compound & space group & theory & remark & result \\
\hline
sodium copper scandium telluride NaCuSc$_{2}$Te$_{4}$ & P4/mmm, tetragonal & DFT-PBE & - & volume of the unit cell 206.9 Å³; number of formula units Z 1; volume per atom 25.86 Å³ \\
rock-salt vanadium monoxide & - & DFT-PBE & - & volume of the unit cell (8 atoms) 76.32 Å³ \\
HfGeTi2O8 & Pmm2 & DFT-r2SCAN & - & volume of the unit cell 136.2 Å³; number of formula units Z 1 \\
AuCu3-type ScPd$_{3}$ & - & PET-OMat-S (machine-learned potential) & - & volume of the unit cell (4 atoms) 64.33 Å³ \\
CsKLi$_{2}$TiSe$_{4}$ & P2, monoclinic & MACE-MPA-0 (machine-learned potential) & - & volume of the unit cell (Z = 1) 278.1 Å³ \\
sanmartinite (zinc tungstate) & - & DFT-r2SCAN & - & volume of the unit cell (12 atoms) 131.6 Å³ \\
Y-Au-In compound Y$_{2}$Au$_{2}$In & Cmmm, orthorhombic & DFT (LDA) & - & volume of the unit cell (10 atoms) 220.3 Å³ \\
ZrSnS$_{3}$Se & P3m1, trigonal & rev-vdW-DF2 & - & volume of the unit cell 141.8 Å³; number of formula units Z 1 \\
Mo5W4 & P-3m1 & DFT-HSE06 & - & volume of the unit cell (Z = 1) 140.3 Å³ \\
strontium magnesium nitride SrMg$_{2}$N$_{2}$ & P$\bar{3}$m1, trigonal & DFT-PBE & - & volume of the unit cell 73.30 Å³; number of formula units Z 1 \\
zinc scandium aluminum oxide Zn$_{3}$ScAlO$_{6}$ & R3m, rhombohedral & DFT-r2SCAN & - & volume of the unit cell (hexagonal axes) 368.3 Å³; number of atoms in the cell 33; volume per atom 11.16 Å³ \\
bismuth(III) oxide & R$\bar{3}$c, rhombohedral & DFT (LDA) & - & volume of the unit cell (hexagonal axes, 30 atoms) 461.0 Å³ \\
WTi4C5 & I4/m & PET-OMAD-S (machine-learned potential) & - & volume of the unit cell 198.1 Å³; number of formula units Z 2 \\
silver chromium disulfide & R3m, rhombohedral & SevenNet-0 (machine-learned potential) & - & volume of the unit cell (hexagonal axes, 12 atoms) 222.5 Å³ \\
δ-hafnium nitride & - & RPBE & - & volume of the unit cell (8 atoms) 94.82 Å³ \\
scandium indium selenide Sc$_{4}$InSe$_{6}$ & Cmcm, orthorhombic & DFT-r2SCAN & - & volume of the unit cell 1034 Å³; number of formula units Z 4 \\
Ca-La-Pr-Zn compound CaLaPrZn & I4/mmm, tetragonal & DFT-PBEsol & - & volume of the unit cell (16 atoms) 496.8 Å³; volume per atom 31.05 Å³ \\
C$_{4}$F$_{6}$ & R$\bar{3}$m, rhombohedral & HSE06+D3(BJ) & - & volume of the unit cell (hexagonal axes, 30 atoms) 448.1 Å³ \\
Ca-Hg-Tl compound Ca$_{3}$HgTl & P4$_{2}$/mnm, tetragonal & DFT-r2SCAN & - & volume of the unit cell 621.2 Å³; number of atoms in the cell 20 \\
magnesium titanate & P4mm, tetragonal & DFT (LDA) & - & volume of the unit cell (5 atoms) 58.66 Å³; volume per atom 11.73 Å³ \\
ordered K$_{0.5}$Na$_{0.5}$I & R$\bar{3}$m, rhombohedral & DFT-PBEsol & - & volume of the unit cell (hexagonal axes) 450.2 Å³; number of atoms in the cell 12 \\
TlBiGe$_{2}$N$_{4}$ & I$\bar{4}$, tetragonal & MACE-MPA-0 (machine-learned potential) & doubtful: it relaxed to a cell whose proportions differ from the given one's by over 8% & volume of the unit cell 244.2 Å³; number of formula units Z 2 \\
Ni-Sn compound NiSn$_{4}$ & Ccce, orthorhombic & DFT-r2SCAN & doubtful: this method may have relaxed the cell to another structure than the given one & volume of the unit cell (20 atoms) 465.1 Å³ \\
W2S3Se & P3m1 & PBE+D3(BJ) & - & volume of the unit cell 107.9 Å³; number of atoms in the cell 6; volume per atom 17.99 Å³ \\
strontium lanthanum silver germanide SrLaAg$_{2}$Ge$_{2}$ & P$\bar{3}$m1, trigonal & HISS+SOC & - & volume of the unit cell (6 atoms) 150.5 Å³; volume per atom 25.09 Å³ \\
calcium tantalum oxide Ca$_{2}$Ta$_{3}$O$_{8}$ & C2/m, monoclinic & DFT (LDA) & - & volume of the unit cell (Z = 2) 331.1 Å³ \\
zirconium ruthenium silicide ZrRuSi$_{2}$ & R$\bar{3}$m, rhombohedral & DFT-r2SCAN & - & volume of the unit cell (hexagonal axes) 188.5 Å³; number of atoms in the cell 12 \\
CsTiO6Cl & P312 & DFT-r2SCAN & - & volume of the unit cell (9 atoms) 138.9 Å³ \\
Cd$_{2}$Ge$_{2}$P$_{3}$Sb & C2, monoclinic & HISS+SOC & - & volume of the unit cell 384.7 Å³; number of formula units Z 2 \\
Hg$_{2}$SiO$_{4}$ & Fddd, orthorhombic & MACE-MPA-0+D3(BJ) (machine-learned potential) & - & volume of the unit cell 817.0 Å³; number of formula units Z 8; volume per atom 14.59 Å³ \\
In$_{4}$Ga$_{6}$ScAlN$_{12}$ & Cm, monoclinic & DFT-PBE & - & volume of the unit cell 639.2 Å³; number of formula units Z 2; volume per atom 13.32 Å³ \\
ordered Hf$_{0.5}$Zr$_{0.5}$SiO$_{4}$ & I$\bar{4}$m2, tetragonal & DFT-PBE & - & volume of the unit cell 267.0 Å³; number of atoms in the cell 24 \\